r2SCAN predicts that BaFeN₂ (barium iron nitride) (space group C2/c) has a vibrational entropy S_vib at T = 50 K of 14.0 J/(mol K), a vibrational entropy S_vib at T = 100 K of 36.4 J/(mol K), a vibrational entropy S_vib at T = 200 K of 74.4 J/(mol K), a vibrational entropy S_vib at T = 298 K of 104.0 J/(mol K), a vibrational entropy S_vib at T = 600 K of 165.6 J/(mol K) and a vibrational entropy S_vib at T = 1000 K of 214.8 J/(mol K).
r²SCAN+U predicts that Fe₄O₃F₅ (space group Cmcm) has a vibrational entropy S_vib at T = 50 K of 11 J/(mol K), a vibrational entropy S_vib at T = 100 K of 54 J/(mol K), a vibrational entropy S_vib at T = 200 K of 160 J/(mol K), a vibrational entropy S_vib at T = 298 K of 250 J/(mol K), a vibrational entropy S_vib at T = 600 K of 436 J/(mol K) and a vibrational entropy S_vib at T = 1000 K of 583 J/(mol K).
PBEsol+DMFT predicts that WFeRu₆ intermetallic (space group P4/mmm) (remark: not the ground state) has a Sommerfeld constant of 38.808 mJ/(mol K²).
r²SCAN+rVV10 predicts that amorphous TiO₂-doped ZrO₂ (10 mol% TiO₂) (remark: a learned potential made the glass) has a vibrational entropy at 300 K of 2.20 k_B per atom and a vibrational zero-point energy of 69.2 meV per atom.
PBEsol+DMFT at 600 K with a fixed double counting gives V₉InSn₂ intermetallic (space group P-3c1) (double counting: fixed, bands: pbesol, kelvin: 600) a magnetic-ion share of the DMFT DOS at the gap edge where that share is smaller (0 if gapless or if a wide band sets the gap) of 0.00 % and an electronic heat capacity coefficient by DMFT of 84 mJ/(mol K²).
r2SCAN predicts that RhCuAuIn intermetallic (space group Pmmm) has an energy above the convex hull of 43 meV per atom, a cohesive energy (E_coh) of 4.03 eV atom⁻¹, a N(EF) of 0.21 per eV per atom, a bare linear specific-heat coefficient γb of 2.04 mJ/(mol K²), a D_calc of 12.72 g cm⁻³ and a DFT+SOC formation energy of -0.252 eV atom⁻¹.
r²SCAN, harmonic predicts that Sc₃Ga₅O₁₂ (scandium gallium oxide) (space group Ia-3d) has an upper-to-lower edge frequency ratio of the lowest phonon band gap (r2SCAN, 1 if no gap) of 1.02, a r2SCAN ZPE of 69.9 meV per atom and a r2SCAN phonon entropy Sph(298 K) of 358 J/(mol K).
r²SCAN+rVV10 predicts that Sr4SbAsN (space group Cmcm) has an energy above the convex hull of 99 meV per atom, a cohesive energy (E_coh) of 3.75 eV atom⁻¹, a N(EF) of 0.49 per eV per atom, a bare linear specific-heat coefficient γb of 8.12 mJ/(mol K²), a D_calc of 4.53 g cm⁻³ and a DFT+SOC formation energy of -1.121 eV atom⁻¹.
r2SCAN gives ZrTiCo₂ intermetallic (space group P4/mmm) an energy above the convex hull of 33 meV per atom, a cohesive energy (E_coh) of 5.29 eV atom⁻¹, a N(EF) of 0.57 per eV per atom, a bare linear specific-heat coefficient γb of 5.40 mJ/(mol K²) and a D_calc of 7.16 g cm⁻³.
r²SCAN+rVV10 predicts that a-Si₄₇N₄₃O₁₀ (2.877 g/cm3) (remark: a learned potential made the glass) has a vibrational entropy at 300 K of 1.36 k_B per atom and a vibrational zero-point energy of 103 meV per atom.
r2SCAN predicts that LaCo₆Sn₄ intermetallic (space group P-6m2) has an energy above the convex hull of 227 meV per atom, a cohesive energy (E_coh) of 4.10 eV atom⁻¹, a N(EF) of 0.35 per eV per atom, a bare linear specific-heat coefficient γb of 9.1 mJ/(mol K²), a D_calc of 8.28 g cm⁻³ and a DFT+SOC formation energy of 0.023 eV atom⁻¹.
r2SCAN gives bcc chromium (Cr) an energy above the convex hull of 0.0 meV per atom, a cohesive energy (E_coh) of 3.49 eV atom⁻¹, a N(EF) of 0.10 per eV per atom, a bare linear specific-heat coefficient γb of 0.24 mJ/(mol K²) and a D_calc of 6.65 g cm⁻³. In experiments on Cr (Im-3m), the cohesive energy is 4.1 eV per atom (sublimation energy), the Sommerfeld coefficient is 1.4 mJ/(mol K²) (bcc) and the density is 7.1 g/cm³ (bcc).